## Rb2MgCdF6 in Fm-3m, no. 225, +2.25% biaxial strain in the (001) plane, other dimensions held
HSE06+BSE results
ground-state direct-exciton binding energy: 1.671 eV
first bright exciton energy E_X: 5.871 eV
real part of the complex refractive index at 589 nm with excitonic effects: 1.550

## TeO2 in Fdd2
HSE06+BSE results
ground-state direct-exciton binding energy: 0.621 eV
first bright exciton energy E_X: 4.574 eV
real part of the complex refractive index at 589 nm with excitonic effects: 2.297
experiment: TeO2 (phase not stated): refractive index = 2.35 (visible)

## LiN3 in C2/m
HSE06+BSE results
ground-state direct-exciton binding energy: 2.729 eV

## SrHfO3 in R-3c, no. 167
HSE06+BSE results
ground-state direct-exciton binding energy: 0.617 eV
real part of the complex refractive index at 589 nm with excitonic effects: 2.067

## SrTa2V2O11 in Cm
HSE06+BSE results
ground-state direct-exciton binding energy: 1.078 eV
first bright exciton energy E_X: 3.385 eV
real part of the complex refractive index at 589 nm with excitonic effects: 2.175

## Sn2HgO2Cl2 in C2/m
HSE06+BSE results
ground-state direct-exciton binding energy: 0.548 eV
first bright exciton energy E_X: 2.952 eV
real part of the complex refractive index at 589 nm with excitonic effects: 2.489

## C3IN in P2_1/m, no. 11
HSE06+BSE results
ground-state direct-exciton binding energy: 1.956 eV

## MgSnP2O8 in C2/m, no. 12
HSE06+BSE results
ground-state direct-exciton binding energy: 0.816 eV
real part of the complex refractive index at 589 nm with excitonic effects: 1.746

## RbC2N2Br in C2/m, no. 12, -2.25% biaxial strain in the (001) plane, other dimensions held
G0W0+BSE results
ground-state direct-exciton binding energy: 3.020 eV
first bright exciton energy E_X: 6.267 eV
real part of the complex refractive index at 589 nm with excitonic effects: 1.577

## SiO2 in P2_12_12_1, no. 19, -1% biaxial strain in the (010) plane
HSE06+BSE results
ground-state direct-exciton binding energy: 1.256 eV
real part of the complex refractive index at 589 nm with excitonic effects: 1.565
experiment: unstrained SiO2 (α-cristobalite): refractive index = 1.484 (single value); unstrained SiO2 (α-quartz, P3121): exciton binding energy = 0.6 eV (single crystal, approximate, absorption edge minus first exciton peak)

## SnS2O8 in C2/m, no. 12, at 1 GPa
G0W0+BSE results
ground-state direct-exciton binding energy: 1.204 eV
real part of the complex refractive index at 589 nm with excitonic effects: 1.705

## La2Sc2O4SeS in Amm2, no. 38
HSE06+BSE results
remark: doubtful
ground-state direct-exciton binding energy: 0.389 eV
first bright exciton energy E_X: 3.025 eV
real part of the complex refractive index at 589 nm with excitonic effects: 2.622

## Cs2RbAlF6 in Fm-3m, no. 225
HSE06+BSE results
ground-state direct-exciton binding energy: 1.454 eV
real part of the complex refractive index at 589 nm with excitonic effects: 1.532

## Bi2Si3O9 in P6_3/m, no. 176
G0W0+BSE results
ground-state direct-exciton binding energy: 0.619 eV
real part of the complex refractive index at 589 nm with excitonic effects: 1.878

## tetragonal CaWO4
HSE06+BSE results
ground-state direct-exciton binding energy: 1.420 eV
first bright exciton energy E_X: 4.598 eV
real part of the complex refractive index at 589 nm with excitonic effects: 2.049
experiment: refractive index = 1.92 (scheelite, at 589 nm, mean index)

## AuC6F5 in Cmcm
HSE06+BSE results
ground-state direct-exciton binding energy: 0.990 eV

## Ge2O3H2 in R-3, no. 148
G0W0+BSE results
ground-state direct-exciton binding energy: 1.656 eV
first bright exciton energy E_X: 5.907 eV
threshold energy for strong absorption (10 per micrometer): 5.729 eV
reflectance (589 nm): 6.304 %
n at 589 nm: 1.671

## C3H9ClSi in P2_1/m, no. 11, at 8 GPa
HSE06+BSE results
ground-state direct-exciton binding energy: 1.137 eV
real part of the complex refractive index at 589 nm with excitonic effects: 1.845

## TiGeO4 in I4_1/a, no. 88
HSE06+BSE results
ground-state direct-exciton binding energy: 0.460 eV
first bright exciton energy E_X: 3.932 eV
real part of the complex refractive index at 589 nm with excitonic effects: 2.528

## NaLiTiF6 in P312, no. 149
HSE06+BSE results
ground-state direct-exciton binding energy: 3.571 eV
first bright exciton energy E_X: 4.221 eV
real part of the complex refractive index at 589 nm with excitonic effects: 1.640

## hexagonal Gd2O3, +1% biaxial strain in the (10-10) plane
HSE06+BSE results
remark: doubtful
ground-state direct-exciton binding energy: 0.778 eV

## MoO3 in P6_3, no. 173
HSE06+BSE results
ground-state direct-exciton binding energy: 0.676 eV
first bright exciton energy E_X: 3.362 eV
real part of the complex refractive index at 589 nm with excitonic effects: 2.611
experiment: MoO3 (Pnma): refractive index = 2.3

## C2H6Zn in P2_1/c, no. 14, at 4 GPa
G0W0+BSE results
ground-state direct-exciton binding energy: 0.903 eV
real part of the complex refractive index at 589 nm with excitonic effects: 1.944

## NaGaH4 in Cmcm, no. 63
HSE06+BSE results
ground-state direct-exciton binding energy: 1.113 eV
first bright exciton energy E_X: 5.020 eV
real part of the complex refractive index at 589 nm with excitonic effects: 1.943

## KCN in R3m, no. 160, at 5 GPa
HSE06+BSE results
ground-state direct-exciton binding energy: 2.392 eV
first bright exciton energy E_X: 4.969 eV
real part of the complex refractive index at 589 nm with excitonic effects: 1.713
experiment: KCN (cubic, Fm-3m) at ambient pressure: refractive index = 1.41 (at 589 nm)

## CsNa2TaSe3O in Cm, at 3 GPa
G0W0+BSE results
ground-state direct-exciton binding energy: 0.919 eV
first bright exciton energy E_X: 3.885 eV
real part of the complex refractive index at 589 nm with excitonic effects: 2.206

## Ba3Sc4O9 in R-3, no. 148, -2% biaxial strain in the (0001) plane
HSE06+BSE results
remark: doubtful: the cell's symmetry or starting geometry may have kept it from a lower structure
ground-state direct-exciton binding energy: 0.571 eV

## C2MgN2Se2 in P21/c
HSE06+BSE results
ground-state direct-exciton binding energy: 1.217 eV
first bright exciton energy E_X: 3.667 eV
real part of the complex refractive index at 589 nm with excitonic effects: 2.127